DFT results

1. Si1−xGex (x = 0.3125)/Si1−xGex (x = 0.5625) heterostructure, pseudomorphic on Si(001): HSE06+SOC barrier height for electrons going from Si0.6875Ge0.3125 to Si0.4375Ge0.5625 0.096 eV, barrier height for holes going from Si0.6875Ge0.3125 to Si0.4375Ge0.5625 -0.258 eV, calculated band gap of Si0.6875Ge0.3125 0.896 eV, calculated band gap of Si0.4375Ge0.5625 0.733 eV